lanthanum cobalt nitride (La8Co2N) (space group C2/m, #12) by r²SCAN -> logarithmic derivative of the magnetic moment with respect to volume 2.30, bulk modulus 22.8 GPa
LaY2Mg3 (space group P4/mmm) by r²SCAN -> logarithmic derivative of the magnetic moment with respect to volume 8.57, bulk modulus 38.2 GPa
perovskite EuPdH3 by r²SCAN -> logarithmic derivative of the magnetic moment with respect to volume 0.00, bulk modulus 95.3 GPa
Ti5CrRh4 (space group P4/mmm) by r²SCAN -> logarithmic derivative of the magnetic moment with respect to volume 6.70, bulk modulus 187 GPa
Nb2Co4Zn3 intermetallic (space group C2/m, #12) by r²SCAN -> logarithmic derivative of the magnetic moment with respect to volume 1.30, bulk modulus 164 GPa
FePtAl2 intermetallic (space group Fm-3m, #225) by r²SCAN -> logarithmic derivative of the magnetic moment with respect to volume 3.31, bulk modulus 153 GPa
chromium tantalum selenide (Cr2TaSe6) (space group C2/m, #12) by r2SCAN+rVV10 -> logarithmic derivative of the magnetic moment with respect to volume 0.36, bulk modulus 32.6 GPa
Zr3Pd2Zn (space group P4mm) by r²SCAN -> logarithmic derivative of the magnetic moment with respect to volume 2.18, bulk modulus 130 GPa